Computed values

Q: What does r²SCAN give for PdPt₂Bi [Imma, orthorhombic]?
A: The Fermi-level DOS projected onto Pd 4d orbitals (per eV per Pd atom) is 0.61, the Fermi-level DOS projected onto Pt 5d orbitals (per eV per Pt atom) is 0.50, the Fermi-level DOS projected onto Bi 6s orbitals (per eV per Bi atom) is 0.089 and the Fermi-level DOS projected onto Bi 6p orbitals (per eV per Bi atom) is 0.38.

Q: What does r²SCAN give for Ba₂CuZn₃Ge₄ [P4̄m2, tetragonal]?
A: The average Bader volume of Ba is 25.2 Å^3, the average Bader volume of Cu is 16.6 Å^3, the average Bader volume of Zn is 16.7 Å^3 and the average Bader volume of Ge is 23.7 Å^3.

Q: What does r2SCAN+rVV10 give for monolayer ZrS3 on Ru(10-10) (remark: the sheet didn't stay whole)?
A: The unrelaxed work of adhesion is 4.327 J m-2, the interface distance d is 1.621 Å, the work function Φ of the contact is 4.847 eV and the VL shift on addition of the two-dimensional layer is -0.013 eV.

Task: estimate the r²SCAN result for AgIn₃Ga [Cmce, orthorhombic].
Answer: plasma frequency 5.51 eV, vF,rms 8.58 ×10⁵ m/s, interconnect figure of merit ρλ 15.1 ×10⁻¹⁶ Ω m², minimum plasma frequency 5.13 eV, ħω_p (max) 5.83 eV and ρλ product along the best axis 13.5 ×10⁻¹⁶ Ω m²

Q: What does HSE give for a carbon atom occupying a phosphorus lattice site in Sr₂ZnBiP [P2₁/m, monoclinic]?
A: The E(−1/0) - E_VBM is 0.13 eV and the E_CBM - E(−1/0) is 0.70 eV.

Task: estimate the r²SCAN result for Ac₂Zr₂O₇ [Fd3̄m, cubic].
Answer: average on-site force constant of Ac 201 N/m, average on-site force constant of Zr 303 N/m and average on-site force constant of O 158 N/m

Q: What does r²SCAN give for the (010) surface of HgZn3S4 [Pmn21] (ending in HgZnS over S, from the bulk band edges)?
A: The surface electron affinity χ is 4.38 eV.

Q: What does r²SCAN give for Ba₂SrAg₆ [P6/mmm, hexagonal]?
A: The volume-specific absorption cross-section σ_abs/V of a small sphere in H₂O (400–700 nm) is 34 μm²/μm³ and the volume-specific absorption cross-section σ_abs/V of a small sphere in H₂O (700–1350 nm) is 8.2 μm²/μm³.

Q: What does r²SCAN give for ScZr12In3 [P4/mmm]?
A: The bulk modulus B is 94 GPa.

Task: estimate the r²SCAN result for Y3MgAl8 [P3m1].
Answer: imaginary part of the dielectric constant due to interband transitions at 3 eV 19 and imaginary part of the dielectric constant due to interband transitions at 5 eV 6.4

Q: What does r²SCAN give for CaYAg₆ [C2/m, monoclinic]?
A: The real permittivity ε′ at 633 nm is -8.2 and the Im(ε) at 633 nm is 7.9.

Task: estimate the r2SCAN+rVV10 result for AuI [P4₂/ncm, tetragonal].
Answer: EFG tensor eigenvalue Vzz for I -58.6 ×10²¹ V/m², quadrupole asymmetry parameter for iodine 0.74, modulus of the iodine nuclear quadrupole coupling e²Qq/h 975 MHz and maximum iodine nuclear quadrupole resonance (NQR) frequency 269 MHz